Calculated properties

We ran r2SCAN on monoclinic Ga2Al3O8 (space group C2/m) and found that its highest mode slope is 5.2 cm-1/GPa, its highest mode Gruneisen parameter is 1.26, its least Gruneisen parameter of modes from 50 cm-1 is 0.26 and its bulk modulus is 191 GPa.
When electrons in CuScZrS4 (space group Imma) is calculated with HSE06+SOC, the highest power factor over relaxation time (300 K) is 4.0 ×10¹⁰ W/(m K² s), the highest power factor over relaxation time (600 K) is 15 ×10¹⁰ W/(m K² s) and the highest power factor over relaxation time (900 K) is 32 ×10¹⁰ W/(m K² s).
When ThAu2Ge2 (space group I4/mmm) is calculated with r2SCAN, the reflectance (450 nm) is 56 %, the reflectance (550 nm) is 57 %, the reflectance (633 nm) is 56 % and the reflectance (650 nm) is 56 %.
When monoclinic Ca5FeO6 (space group C2/m) is calculated with r²SCAN+U, the rms displacement at 298 K (Ca, a) is 0.070 Å, the rms displacement at 298 K (Ca, b) is 0.071 Å, the rms displacement at 298 K (Ca, c) is 0.070 Å, the rms displacement at 298 K (Fe, a) is 0.082 Å, the rms displacement at 298 K (Fe, b) is 0.091 Å and the rms displacement at 298 K (Fe, c) is 0.081 Å.
We ran r²SCAN+rVV10 on Sr5Sn2As6 (space group Pbam) and found that its elastic constant (C11) is 77.4 GPa, its elastic constant (C12) is 33.4 GPa, its elastic constant (C13) is 19.0 GPa, its elastic constant (C22) is 76.5 GPa, its elastic constant (C23) is 26.9 GPa and its elastic constant (C33) is 94.0 GPa.
We ran r2SCAN on cubic Ti4Co7Ge6 (space group Im-3m) and found that its Curie Weiss temperature is -365 K.
We ran rev-vdW-DF2 on Ba2NiWO6 (space group Fm-3m) and found that its formation energy is -2.50 eV/atom.
When KClO3 (space group Pnma) is calculated with r2SCAN, the energy above hull is 105 meV/atom, the cohesive energy is 2.94 eV/atom and the density is 2.39 g/cm³. In experiments on KClO3 (P21/m), the density is 2.32 g/cm³ (298 K).
We ran the study of doping limits (r²SCAN, against HSE06's band edges) on RbBePO4 (space group Pna21) and found that its n-type doping limit below the conduction-band bottom is 1.44 eV.
We ran r²SCAN+rVV10 on MoO3(100)/AlSb(110) and found that its work of separation is 1.02 J/m², its shortest distance across is 1.72 Å and its interface dipole is 2.37 eV.
We ran r2SCAN on hexagonal Sc3SbN2 (space group P63/mmc) and found that its formation energy is -1.67 eV/atom.
We ran r²SCAN+rVV10 with HSE06 band edges on a F-on-S substitution (F_S) in monoclinic Ga2TeS2 (space group Cc) (site 4a at 0.19 0.09 0.61) and found that its zero phonon line (hole capture at charge -1) is 1.44 eV, its relaxation energy (hole capture at charge -1) is 0.64 eV, its mean phonon energy (hole capture at charge -1) is 19 meV, its lower bound on the Huang Rhys factor (hole capture at charge -1) is 33.3, its classical barrier to nonradiative capture (hole capture at charge -1) is 0.25 eV and its emission peak if radiative (hole capture at charge -1) is 0.80 eV.
We ran r2SCAN on alpha-quartz BeF2 (space group P3121) and found that its magnetic moment is 0.00 μB/atom.
When rhombohedral Rb3H6TeO6Cl3 (space group R-3c) is calculated with r2SCAN, the electron density of states mass is 0.90 m_e, the effective density of conduction states at 300 K is 2.2e+19 per cm³, the distance to the next conduction band is 0.58 eV, the hole mass is 21 m_e, the hole density of states mass is 24 m_e and the effective density of valence states at 300 K is 3e+21 per cm³.
When InI (space group Cmcm) is calculated with rVV10, the theoretical least direct gap is 1.26 eV.
We ran r²SCAN+rVV10 on the (110) zinc-blende BP surface (14.4 Å film) and found that its surface ionization energy is 5.72 eV.